Simulation summary

Crystal & Space group & Theory & Fundamental gap from vertex-corrected quasiparticle self-consistent GW [eV] & Vertex-corrected QSGW direct band gap [eV] \\
\hline
ordered Cs₀.₅Rb₀.₅Cl & P4/mmm, no. 123 & QSGW with the vertex & 8.58 & 8.58 \\